DFT results

| Compound | Space group | Method | Mean Bader basin volume V_Bader of Ag [Å³] | Mean Bader basin volume V_Bader of Zn [Å³] | Mean Bader basin volume V_Bader of Ga [Å³] |
|---|---|---|---|---|---|
| AgZn4Ga3 | C2/m | r2SCAN meta-GGA | 18.7 | 14.9 | 16.8 |